At the DFT (LDA) level, Bi3Al2Ga3Sb2 (space group C2) shows a unit cell volume (Z = 2) of 591.0 Å³ and a volume per atom of 29.55 Å³.
At the DFT-PBEsol level, ZrAs (space group R3m) shows a unit cell volume (hexagonal axes, Z = 6) of 238.3 Å³ and a volume per atom of 19.86 Å³.
According to DFT-PBEsol, Nb4Ir4Ga2BiSb (space group I-4) has a unit cell volume of 454.6 Å³ and a number of atoms in the cell of 24.
According to DFT-PBEsol, SrPdNiAl5 (space group Imm2) has a unit cell volume (Z = 2) of 286.3 Å³ and a volume per atom of 17.89 Å³.
According to DFT-r2SCAN, Zn4Mn2As2Te3 (space group I-4m2) has a unit cell volume of 542.7 Å³ and a number of formula units Z of 2.
At the DFT-PBE level, Nb3Hf (space group P2/m) shows a unit cell volume of 76.34 Å³ and a number of formula units Z of 1.
According to PET-OMat-S (machine-learned potential), VNbTa4C4 (space group C2/m) has a unit cell volume (Z = 2) of 250.6 Å³.
According to DFT-PBE, Pb2SSe (space group R-3m) has a unit cell volume (hexagonal axes) of 342.5 Å³ and a number of formula units Z of 3.